Calculated properties

r2SCAN+rVV10 run on MgZrNi₂Bi₂ (No. 122) finished: CBM effective mass = 0.75 m_e
MS2 run on CdPbSe2 (P-4m2) finished: CBM effective mass = 0.31 m_e
r2SCAN+rVV10 run on Ca₃GeTe₄ (No. 160) finished: CBM effective mass = 0.33 m_e
PBE run on TiSiC₂ (No. 160) (remark: doubtful) finished: CBM effective mass = 0.71 m_e
r2SCAN run on PbTa2O6 (P-31m) finished: CBM effective mass = 0.97 m_e
PBE run on rhombohedral KNbO3 (R3m) finished: CBM effective mass = 0.76 m_e
r2SCAN run on Ba2ZnMoO6 (P-3m1) finished: CBM effective mass = 3.16 m_e
BLYP run on LaYAl2O6 (R-3), 2 + 2 superlattice finished: CBM effective mass = 3.04 m_e
r2SCAN run on zinc-blende AlP (F-43m), at 0.5 GPa finished: CBM effective mass = 0.32 m_e
r2SCAN+D4 run on HfZrN2I2 (Pmm2) finished: CBM effective mass = 0.47 m_e
PBEsol run on InAl₂P₂As (No. 156) finished: CBM effective mass = 0.34 m_e
r2SCAN+rVV10 run on rutile SnO2 (P42/mnm) finished: CBM effective mass = 0.21 m_e [observed: electron mass = 0.3 m_e (density-of-states)]